| compound | space group | method | result |
|---|---|---|---|
| Al$_2$Pd$_2$Rh | Cmmm | r2SCAN | energy above hull 70 meV/atom; cohesive energy 5.06 eV/atom; states at Fermi level 0.17 per eV per atom; unenhanced Sommerfeld coefficient 2.00 mJ/(mol K²); density 8.55 g/cm³ |
| FePdPtZn | I-4m2 | r2SCAN | energy above hull 44 meV/atom; cohesive energy 4.40 eV/atom; states at Fermi level 0.33 per eV per atom; unenhanced Sommerfeld coefficient 3.08 mJ/(mol K²); density 12.54 g/cm³; formation energy with spin-orbit coupling -0.411 eV/atom |
| La2PtAg | P21/m | r2SCAN | energy above hull 17 meV/atom; cohesive energy 4.88 eV/atom; states at Fermi level 0.88 per eV per atom; unenhanced Sommerfeld coefficient 8.28 mJ/(mol K²); density 8.96 g/cm³; formation energy with spin-orbit coupling -0.764 eV/atom |
| Ga$_8$Ag$_3$Ho$_3$ | Immm | r2SCAN | energy above hull 0.0 meV/atom; states at Fermi level 0.20 per eV per atom; unenhanced Sommerfeld coefficient 6.4 mJ/(mol K²); density 8.81 g/cm³ |
| Zn$_2$Au$_2$Ag | P4/mbm | r2SCAN | energy above hull 24 meV/atom; cohesive energy 2.70 eV/atom; states at Fermi level 0.24 per eV per atom; unenhanced Sommerfeld coefficient 2.85 mJ/(mol K²); density 12.84 g/cm³; formation energy with spin-orbit coupling -0.176 eV/atom |
| Fe2Ni3Al | Cmmm | r2SCAN | energy above hull 51 meV/atom; cohesive energy 4.73 eV/atom; states at Fermi level 0.51 per eV per atom; unenhanced Sommerfeld coefficient 7.26 mJ/(mol K²); density 7.60 g/cm³ |
| Ba2AgZnN | P21/m | r2SCAN+rVV10 | energy above hull 75 meV/atom; cohesive energy 3.22 eV/atom; states at Fermi level 0.53 per eV per atom; unenhanced Sommerfeld coefficient 6.30 mJ/(mol K²); density 5.69 g/cm³ |
| Sc2NbRh5 | Pbam | r2SCAN | energy above hull 70 meV/atom; cohesive energy 5.97 eV/atom; states at Fermi level 0.53 per eV per atom; unenhanced Sommerfeld coefficient 10.08 mJ/(mol K²); density 9.28 g/cm³ |
| Ta$_2$Ti$_4$Si$_3$C$_3$ | C2/c | r2SCAN | energy above hull 42 meV/atom; cohesive energy 6.75 eV/atom; states at Fermi level 0.35 per eV per atom; unenhanced Sommerfeld coefficient 10.0 mJ/(mol K²); density 7.14 g/cm³; formation energy with spin-orbit coupling -0.794 eV/atom |
| BaPd2Ge | Pmmn | r2SCAN | energy above hull 23 meV/atom; cohesive energy 4.24 eV/atom; states at Fermi level 0.38 per eV per atom; unenhanced Sommerfeld coefficient 3.60 mJ/(mol K²); density 7.43 g/cm³ |
| Au$_5$Ag$_4$ | I4/mmm | r2SCAN | energy above hull 2 meV/atom; cohesive energy 3.25 eV/atom; states at Fermi level 0.24 per eV per atom; unenhanced Sommerfeld coefficient 5.04 mJ/(mol K²); density 15.02 g/cm³; formation energy with spin-orbit coupling -0.070 eV/atom |
| Ga$_9$Co$_4$Ti$_{11}$ | Cmmm | r2SCAN | energy above hull 14 meV/atom; cohesive energy 4.50 eV/atom; states at Fermi level 0.45 per eV per atom; unenhanced Sommerfeld coefficient 25.2 mJ/(mol K²); density 6.54 g/cm³ |
| Mg2Au9 | C2/m | r2SCAN | energy above hull 0.0 meV/atom; cohesive energy 3.42 eV/atom; states at Fermi level 0.25 per eV per atom; unenhanced Sommerfeld coefficient 6.4 mJ/(mol K²); density 15.84 g/cm³; formation energy with spin-orbit coupling -0.308 eV/atom |
| TiIr$_2$Ge | I4/mmm | r2SCAN | energy above hull 50 meV/atom; cohesive energy 6.39 eV/atom; states at Fermi level 0.15 per eV per atom; unenhanced Sommerfeld coefficient 1.40 mJ/(mol K²); density 14.57 g/cm³; formation energy with spin-orbit coupling -0.666 eV/atom |
| Rh$_6$Ni$_2$Nb | C2/m | r2SCAN | energy above hull 75 meV/atom; cohesive energy 5.56 eV/atom; states at Fermi level 1.12 per eV per atom; unenhanced Sommerfeld coefficient 23.85 mJ/(mol K²); density 11.33 g/cm³ |
| MnPd6Ag | P4/mmm | r2SCAN | energy above hull 14 meV/atom; cohesive energy 4.04 eV/atom; states at Fermi level 0.91 per eV per atom; unenhanced Sommerfeld coefficient 17.12 mJ/(mol K²); density 10.96 g/cm³ |
| Sr3CaPd2 | C2/m | r2SCAN+rVV10 | energy above hull 27 meV/atom; cohesive energy 3.26 eV/atom; states at Fermi level 0.43 per eV per atom; unenhanced Sommerfeld coefficient 6.06 mJ/(mol K²); density 4.09 g/cm³ |
| AuPdV | C2/c | r2SCAN | energy above hull 0.0 meV/atom; cohesive energy 4.32 eV/atom; states at Fermi level 0.33 per eV per atom; unenhanced Sommerfeld coefficient 2.31 mJ/(mol K²); density 12.71 g/cm³; formation energy with spin-orbit coupling -0.275 eV/atom |
| SnCo$_2$La$_2$C | Immm | r2SCAN | energy above hull 108 meV/atom; cohesive energy 5.06 eV/atom; states at Fermi level 0.85 per eV per atom; unenhanced Sommerfeld coefficient 12.00 mJ/(mol K²); density 7.20 g/cm³; formation energy with spin-orbit coupling -0.369 eV/atom |
| InTeS | Cmcm | r2SCAN+rVV10 | energy above hull 84 meV/atom; cohesive energy 3.21 eV/atom; states at Fermi level 0.16 per eV per atom; unenhanced Sommerfeld coefficient 1.11 mJ/(mol K²); density 5.81 g/cm³; formation energy with spin-orbit coupling -0.466 eV/atom |
| Zn$_9$Au$_2$Sr | I4$_1$/amd | r2SCAN | energy above hull 13 meV/atom; cohesive energy 2.12 eV/atom; states at Fermi level 0.31 per eV per atom; unenhanced Sommerfeld coefficient 8.6 mJ/(mol K²); density 8.86 g/cm³; formation energy with spin-orbit coupling -0.305 eV/atom |
| AuCuV$_2$ | P4mm | r2SCAN | energy above hull 77 meV/atom; cohesive energy 4.19 eV/atom; states at Fermi level 0.15 per eV per atom; unenhanced Sommerfeld coefficient 1.40 mJ/(mol K²); density 10.48 g/cm³; formation energy with spin-orbit coupling -0.038 eV/atom |
| BaPuO2 | R-3m | r2SCAN+U | energy above hull 57 meV/atom; states at Fermi level 0.32 per eV per atom; unenhanced Sommerfeld coefficient 3.04 mJ/(mol K²); density 9.52 g/cm³; states at Fermi level with spin-orbit coupling 0.31 per eV per atom |
| Al$_7$Ag$_4$Ba$_3$ | C2/m | r2SCAN | energy above hull 96 meV/atom; cohesive energy 3.26 eV/atom; states at Fermi level 0.39 per eV per atom; unenhanced Sommerfeld coefficient 12.7 mJ/(mol K²); density 4.96 g/cm³ |